According to HSE06, the lithium vanadium sulfide LiVS2 (P63/mmc, hexagonal) (temperature: 300) has a τ_4ph⁻¹/τ_tot⁻¹ for heat-carrying phonons at room temperature (HSE06, Boltzmann equation) of 12.3 % and a phonon mean free path at 50% cumulative lattice thermal conductivity at room temperature (BTE, HSE06) of 17.3 nm.